SrCaSc2P2O2 (Pm) | PBEsol0+SOC | unit cell volume (8 atoms): 176.3 Å³
SrTl (Pm-3m) | PBE (remark: doubtful) | unit cell volume: 69.72 Å³ | number of formula units Z: 1
ScTi3As2 (I4mm) | PBEsol | unit cell volume: 196.5 Å³ | number of formula units Z: 2 | volume per atom: 16.38 Å³
CsScSeTe (R3m) | PET-MAD-S 1.6 (machine-learned potential) | unit cell volume (hexagonal axes, 12 atoms): 390.9 Å³
InAl2As3 (P3m1) | PET-OMAD-S (machine-learned potential) | unit cell volume (6 atoms): 147.6 Å³
MgZrN2 (P3m1) | HSE06 | unit cell volume (4 atoms): 50.36 Å³
Sn2Hg2SeTe3 (I4/mmm) | PET-OMAD-S (machine-learned potential) | unit cell volume: 443.7 Å³ | number of atoms in the cell: 16
PbAl2SnO6 (P-3m1) | PBE+D3(BJ) | unit cell volume (10 atoms): 122.6 Å³
Ba4GeBr4 (P-1) | HSE06 | unit cell volume (9 atoms): 399.5 Å³
cubic BaTiO3 | vdW-DF2 | unit cell volume: 68.30 Å³ | number of atoms in the cell: 5
NbCoNiSi2 (I-4m2) | TM | unit cell volume: 125.9 Å³ | number of formula units Z: 2 | volume per atom: 12.59 Å³
Ru9Al3B8 (P-62m) | r2SCAN | unit cell volume (Z = 1): 210.0 Å³